Computed values

| formula | symmetry | case | functional | remark | result |
|---|---|---|---|---|---|
| Y-Co-Sn compound YCoSn | Pnma, No. 62 | - | PBEsol+DMFT at 600 K with a fixed double counting, paramagnetic | - | DMFT bandgap Eg in the PM phase 0.0 eV; m*/m_DFT from DMFT 1.53; DMFT Sommerfeld coefficient per mole of formula units 9.9 mJ/(mol K²); instantaneous local moment (DFT+DMFT) 1.495 μB; long-lived local magnetic moment (DMFT) 0.41 μB |
| Fe-Co-Sn compound Fe₂Co₃Sn | P3̄m1, No. 164 | double counting: fixed, bands: pbesol, kelvin: 600 | PBEsol+DMFT at 600 K with a fixed double counting, paramagnetic | - | DMFT bandgap Eg in the PM phase 0.0 eV; largest long-lived local moment of the paramagnet along a single axis from dynamical mean-field theory 2.60 μB; maximum root-mean-square z component of the instantaneous local moment in DMFT 2.80 μB |
| Er-Os-Ir compound Er₂Os₃Ir | P6₃/mmc, No. 194 | - | PBEsol+DMFT at 600 K with a fixed double counting, paramagnetic | 4f levels left out; 4f moments left out | DMFT bandgap Eg in the PM phase 0.0 eV; m*/m_DFT from DMFT 1.11; DMFT Sommerfeld coefficient per mole of formula units 13.6 mJ/(mol K²); instantaneous local moment (DFT+DMFT) 1.581 μB; long-lived local magnetic moment (DMFT) 0.12 μB |
| bismuth ruthenium oxide Bi₅Ru₂O₁₂ | C2/m, No. 12 | double counting: fixed, bands: r2scan, kelvin: 600 | r2SCAN+DMFT at 600 K with a fixed double counting, paramagnetic | - | DMFT bandgap Eg in the PM phase 0.0 eV; maximum root-mean-square z component of the instantaneous local moment in DMFT 1.84 μB |